Task: estimate the r2SCAN+rVV10 result for Bi3O2S2F (I4mm, tetragonal).
Answer: unit cell volume (16 atoms) 301.0 Å³

Task: estimate the r2SCAN+rVV10 result for CaTeO4 (Pbcn).
Answer: unit cell volume 327.1 Å³ and number of atoms in the cell 24